Within LAK, TiCoNiGa (space group I-4m2) (at 4 GPa) is found to have a density of states within about 0.2 eV of the Fermi level of 0.426 states/eV per atom and a mean Fermi velocity of 2.251 10⁵ m/s. Within DFT (r2SCAN), AuZn on 4H-SiC(000-1) is found to have an interface energy of 1.58 J/m². Within r2SCAN+rVV10, Au3ScBa2Sb4 (space group P-4m2) is found to have an elastic constant (C11) of 84.5 GPa, an elastic constant (C12) of 48.7 GPa, an elastic constant (C13) of 57.1 GPa, an elastic constant (C33) of 90.8 GPa, an elastic constant (C44) of 25.4 GPa and an elastic constant (C66) of 21.7 GPa. Al4Ru5Sc (space group P4/mmm) was studied in DFT (r2SCAN), where its nearest neighbours (Ru–Al) equals 2.59 Å and its nearest neighbours (Sc–Ru) equals 2.73 Å. Mn2LaSr2O7 (space group I4/mmm) was studied in r2SCAN+U, where its bulk modulus equals 153 GPa. Within DFT (r2SCAN), the (100) surface of kyanite (Al2SiO5) (space group P-1) (ending in O (out of AlO) over Al (out of AlO) and O) is found to have an outer atoms move out from slab middle (O) of 0.02 Å. Within r2SCAN+rVV10 and r2SCAN, BiCa2SrN (space group P4/mmm) is found to have a mean longitudinal polar phonon of 34 meV. ordered CdTe0.5Se0.5 (space group P3m1) was studied in r2SCAN+rVV10, where its mean on site force constant (Cd) equals 82 N/m, its mean on site force constant (Te) equals 113 N/m and its mean on site force constant (Se) equals 103 N/m. Within r2SCAN+rVV10, GaSbSe (space group P2/m) is found to have a density of 5.52 g/cm³ and a cohesive energy of 3.23 eV/atom. Interstitial H neighboring Zr replacing Hf in monoclinic HfO2 was studied in PBE0, where its transition level above valence band (+1/-1) equals 4.41 eV. rhombohedral RbPrSe2(0001) grown on hexagonal MoSe2(0001) was studied in r2SCAN+rVV10, where its work of separation equals 0.230 J/m², its shortest distance across equals 3.45 Å and its interface dipole equals -2.05 eV. Within r2SCAN with HSE06 band edges, Fe replacing Mg in huanzalaite (WMgO4) (remark: further charges may be stable) is found to have a transition level below conduction band (+3/+2) of 4.12 eV, a transition level below conduction band (+2/+1) of 4.09 eV, a transition level above valence band (+1/0) of 3.06 eV and a transition level below conduction band (+1/0) of 1.79 eV.